Computed values

DFT (r2SCAN) predicts that orthorhombic AlBeYO₄ (Pnma, orthorhombic) has a cell volume of 292.3 Å³ and a number of atoms in the cell of 28. optB86b-vdW predicts that tetragonal MgLa₄ (I4/mmm, tetragonal) has a cell volume (Z = 2) of 331.4 Å³ and a volume per atom of 33.14 Å³. SCAN+rVV10 predicts that hexagonal TaLiSe₂ (P6̄m2, hexagonal) has a cell volume (4 atoms) of 72.99 Å³. hybrid DFT (HSE06) gives MgCdS2 (P-4m2) a cell volume of 96.04 Å³ and a number of formula units Z of 1. optB86b-vdW gives 1T-zirconium disulfide a cell volume (Z = 1) of 67.38 Å³. hybrid DFT (HSE06) predicts that orthorhombic VNb₂Ta₄ (Cmmm, orthorhombic) has a cell volume (14 atoms) of 246.5 Å³. DFT (LDA) gives Zr2Ta2Au (I4/mmm) a cell volume (10 atoms) of 186.8 Å³ and a volume per atom of 18.68 Å³. DFT (r2SCAN) predicts that monoclinic PbSrBa₂Se₄ (P2/m, monoclinic) has a cell volume (Z = 1) of 266.9 Å³. HSEsol predicts that monoclinic Sn₃MgO₇ (Cc, monoclinic) has a cell volume of 498.1 Å³ and a number of formula units Z of 4. DFT-PBEsol predicts that orthorhombic Pb₂RbCsBr₆ (Pmn2₁, orthorhombic) has a cell volume of 713.4 Å³ and a number of formula units Z of 2. PET-OMat-S (machine-learned potential) predicts that monoclinic TiHfN₂ (C2/m, monoclinic) has a cell volume (16 atoms) of 172.4 Å³ and a volume per atom of 10.77 Å³. r²SCAN+U+rVV10 predicts that trigonal MnCu₂Cs₃Br₉ (P3̄m1, trigonal) has a cell volume (Z = 1) of 429.8 Å³. HISS predicts that Al3PAsSb (P3m1) has a cell volume of 285.9 Å³ and a number of formula units Z of 2. DFT-PBEsol predicts that BaSrCaFeO6 (F-43m) has a cell volume of 528.8 Å³ and a number of atoms in the cell of 40. DFT (r2SCAN) gives Ta3In (Fm-3m) a cell volume (16 atoms) of 297.6 Å³. DFT (r2SCAN) gives rhombohedral GeSi₇ (R3, rhombohedral) a cell volume (hexagonal axes) of 446.8 Å³ and a number of formula units Z of 3. r²SCAN+D4 gives monoclinic AsN₃S₁₂Cl₄ (Cm, monoclinic) a cell volume (Z = 2) of 1087 Å³ and a volume per atom of 27.18 Å³. DFT (r2SCAN) predicts that triclinic Ag₅Li₂F₁₂ (P1̄, triclinic) has a cell volume (Z = 1) of 245.7 Å³. DFT (LDA) predicts that tetragonal RhPdYGe₂ (I4̄m2, tetragonal) has a cell volume (Z = 2) of 168.8 Å³ and a volume per atom of 16.88 Å³. DFT (r2SCAN) predicts that orthorhombic GaInSrSe₄ (I222, orthorhombic) has a cell volume of 397.2 Å³, a number of formula units Z of 2 and a volume per atom of 28.37 Å³. DFT (r2SCAN) predicts that Co3GaSn5 (C2/m) has a cell volume (Z = 4) of 740.9 Å³. DFT (r2SCAN) predicts that tetragonal Ni₄W (I4/m, tetragonal) has a cell volume of 113.8 Å³ and a number of formula units Z of 2. HISS gives tetragonal gallium phosphide (I4mm, tetragonal) a cell volume (Z = 2) of 70.91 Å³. WC predicts that parascandolaite (potassium magnesium fluoride) has a cell volume (5 atoms) of 63.92 Å³.